zinc-blende CdTe (space group F-43m), electrons by HSE06 + spin-orbit coupling -> Seebeck coefficient at 300 K and a carrier concentration of 1e+18 cm⁻³ -203 μV K⁻¹, Seebeck coefficient at 300 K and a carrier concentration of 1e+19 cm⁻³ -66 μV K⁻¹